We ran SevenNet-0 (machine-learned potential) on ilmenite-type TiMnO3 and found that its unit cell volume (hexagonal axes) is 337.4 Å³, its number of atoms in the cell is 30 and its volume per atom is 11.25 Å³.
When Sn2LaLiO6 in I-42m, No. 121 is calculated with PBEsol, the conventional cell volume is 252.8 Å³, the number of atoms in the cell is 20 and the volume per atom is 12.64 Å³.
We ran SOGGA on Fe2USi2 in I4/mmm, No. 139 and found that its conventional cell volume is 138.0 Å³ and its number of formula units Z is 2.
We ran PET-MAD-S 1.6 (machine-learned potential) on Sc2GaBN4 in P1 and found that its cell volume V is 95.37 Å³ and its number of atoms in the cell is 8.